First-principles data

## UCuSn (space group P6$_3$/mmc)
r2SCAN meta-GGA results
net magnetization: 1.01 μB per atom

## Sr$_2$Hf$_3$O$_8$ (space group C2/m), Hf self-interstitial, at the chemical potential limit most favorable to the defect
r2SCAN with HSE06 band edges results
ΔH$_f$ (E$_F$ = E$_{VBM}$ + E$_g$/2): -1.92 eV

## TiMnNiGa (space group F-43m)
r2SCAN meta-GGA results
Ga 4s orbital occupancy per atom: 1.2
centroid of the occupied Ga 4s PDOS (E$_F$ = 0): -7.72 eV
Ga 4p orbital occupancy per atom: 2.9
centroid of the occupied Ga 4p PDOS (E$_F$ = 0): -3.53 eV

## Sc$_6$InS$_4$ (space group P2$_1$/m), neutral In-on-S antisite (site 2 of 2), 44-atom host supercell
GGA-PBEsol results
density of states N(E) averaged over approximately E$_F$ ± 0.4 eV: 0.553 states/eV per atom

## C20H13N3OS (space group P-1)
HSE06 hybrid DFT results
calculated E$_g$^dir: 2.31 eV
calculated SOC-corrected band gap: 2.28 eV

## Sc2AsSe (space group P4/mmm)
r2SCAN meta-GGA results
density of states N(E) averaged over approximately E$_F$ ± 0.2 eV: 0.395 states/eV per atom
average v$_F$: 6.260 10⁵ m/s
direction-averaged ω$_p$: 4.635 eV
in-plane Drude plasma frequency: 4.598 eV
Drude plasma energy ħω_p along the c axis: 4.708 eV
direction-averaged ρλ: 15.64 10⁻¹⁶ Ω m²

## CsN (space group Immm)
r2SCAN meta-GGA results
D$_{calc}$: 4.05 g/cm3
energy above the lowest-energy combination of other phases: 61 meV atom⁻¹
cohesive energy (E$_{coh}$): 2.85 eV per atom

## TiReSi (space group P-62m)
r2SCAN meta-GGA results
bulk modulus B: 238 GPa